{"formula": "Au1 Sb1", "sg": "Cmcm", "xc": "r2SCAN+rVV10", "unscreened plasma energy of free electrons [eV]": 6.84, "least unscreened plasma energy over polarisations [eV]": 4.38, "lowest plasmon [eV]": 11.07, "plasmonic quality −ε1/ε2 at 633 nm": 0.73, "sunlight absorbed by an opaque piece [%]": 30}
{"formula": "N2 Nb3", "sg": "R-3c", "xc": "r2SCAN", "unscreened plasma energy of free electrons [eV]": 3.88, "least unscreened plasma energy over polarisations [eV]": 3.75, "lowest plasmon [eV]": 19.04, "sunlight absorbed by an opaque piece [%]": 44, "daylight through a 10 nm film [%]": 21, "width of hyperbolic range [eV]": 0.00}
{"formula": "Ca2 Ga1 Ge1", "sg": "Amm2", "xc": "r2SCAN", "unscreened plasma energy of free electrons [eV]": 2.61, "least unscreened plasma energy over polarisations [eV]": 1.29, "lowest plasmon [eV]": 12.56, "interband onset [eV]": 0.39, "sunlight absorbed by an opaque piece [%]": 55, "daylight through a 10 nm film [%]": 27}
{"formula": "Sc6CoSn2", "sg": "P-62m", "xc": "r2SCAN", "unscreened plasma energy of free electrons [eV]": 2.85, "least unscreened plasma energy over polarisations [eV]": 1.63, "lowest plasmon [eV]": 14.24, "sunlight absorbed by an opaque piece [%]": 49, "daylight through a 10 nm film [%]": 31, "width of hyperbolic range [eV]": 0.00}
{"formula": "Ca2 Ge3 In1 Ir2", "sg": "Cm", "xc": "r2SCAN", "unscreened plasma energy of free electrons [eV]": 4.12, "least unscreened plasma energy over polarisations [eV]": 3.25, "lowest plasmon [eV]": 15.97, "plasmonic quality −ε1/ε2 at 633 nm": 0.05, "sunlight absorbed by an opaque piece [%]": 46, "daylight through a 10 nm film [%]": 34}
{"formula": "Nb1 Pd12 Sn3", "sg": "P4/mmm", "xc": "r2SCAN", "unscreened plasma energy of free electrons [eV]": 2.19, "least unscreened plasma energy over polarisations [eV]": 1.25, "plasmonic quality −ε1/ε2 at 633 nm": 0.12, "sunlight absorbed by an opaque piece [%]": 37, "daylight through a 10 nm film [%]": 14, "width of hyperbolic range [eV]": 0.00}
{"formula": "As1 Sc1", "sg": "P63/mmc", "xc": "r2SCAN", "unscreened plasma energy of free electrons [eV]": 1.99, "least unscreened plasma energy over polarisations [eV]": 1.64, "lowest plasmon [eV]": 9.81, "sunlight absorbed by an opaque piece [%]": 59, "daylight through a 10 nm film [%]": 35, "width of hyperbolic range [eV]": 0.00}
{"formula": "Ag1 Ca1 Mg2", "sg": "Cmcm", "xc": "r2SCAN", "unscreened plasma energy of free electrons [eV]": 5.02, "least unscreened plasma energy over polarisations [eV]": 4.09, "lowest plasmon [eV]": 9.10, "plasmonic quality −ε1/ε2 at 633 nm": 1.0, "sunlight absorbed by an opaque piece [%]": 23, "daylight through a 10 nm film [%]": 30}
{"formula": "Rb1 Se6 Zr2", "sg": "Immm", "xc": "r2SCAN+rVV10", "unscreened plasma energy of free electrons [eV]": 4.34, "least unscreened plasma energy over polarisations [eV]": 0.07, "lowest plasmon [eV]": 16.21, "interband onset [eV]": 1.46, "sunlight absorbed by an opaque piece [%]": 59}
{"formula": "Ge1 Pd6 Sb1 Sr2", "sg": "C2/m", "xc": "r2SCAN", "unscreened plasma energy of free electrons [eV]": 3.05, "least unscreened plasma energy over polarisations [eV]": 2.51, "lowest plasmon [eV]": 9.30, "sunlight absorbed by an opaque piece [%]": 46, "daylight through a 10 nm film [%]": 29, "width of hyperbolic range [eV]": 0.00}
{"formula": "Pt2 Zn1", "sg": "P2/m", "xc": "r2SCAN", "unscreened plasma energy of free electrons [eV]": 6.33, "least unscreened plasma energy over polarisations [eV]": 5.44, "lowest plasmon [eV]": 20.79, "plasmonic quality −ε1/ε2 at 633 nm": 0.41, "sunlight absorbed by an opaque piece [%]": 31, "daylight through a 10 nm film [%]": 23}
{"formula": "Ge1 Ni2 Y1", "sg": "Pnma", "xc": "r2SCAN", "unscreened plasma energy of free electrons [eV]": 2.37, "least unscreened plasma energy over polarisations [eV]": 1.74, "lowest plasmon [eV]": 15.57, "plasmonic quality −ε1/ε2 at 633 nm": 0.12, "sunlight absorbed by an opaque piece [%]": 44, "daylight through a 10 nm film [%]": 24}
{"formula": "Ga1 Pt2 Zr1", "sg": "Fm-3m", "xc": "r2SCAN", "unscreened plasma energy of free electrons [eV]": 5.89, "lowest plasmon [eV]": 14.43, "plasmonic quality −ε1/ε2 at 633 nm": 0.09, "sunlight absorbed by an opaque piece [%]": 39, "daylight through a 10 nm film [%]": 41, "mean interband ε2 from 800 to 2500 nm": 36}
{"formula": "Sr2Ir4Ga3Ge", "sg": "P-4m2", "xc": "r2SCAN", "unscreened plasma energy of free electrons [eV]": 3.97, "least unscreened plasma energy over polarisations [eV]": 2.58, "lowest plasmon [eV]": 13.20, "plasmonic quality −ε1/ε2 at 633 nm": 0.12, "sunlight absorbed by an opaque piece [%]": 41, "daylight through a 10 nm film [%]": 22}
{"formula": "Hf1 N1 Sc1 Zr2", "sg": "P4/mmm", "xc": "r2SCAN", "unscreened plasma energy of free electrons [eV]": 3.27, "least unscreened plasma energy over polarisations [eV]": 2.93, "lowest plasmon [eV]": 12.58, "sunlight absorbed by an opaque piece [%]": 45, "daylight through a 10 nm film [%]": 33, "width of hyperbolic range [eV]": 0.00}
{"formula": "HfPd6Cu5", "sg": "Cmmm", "xc": "r2SCAN", "unscreened plasma energy of free electrons [eV]": 4.71, "least unscreened plasma energy over polarisations [eV]": 4.18, "plasmonic quality −ε1/ε2 at 633 nm": 0.06, "sunlight absorbed by an opaque piece [%]": 39, "daylight through a 10 nm film [%]": 19, "width of hyperbolic range [eV]": 0.00}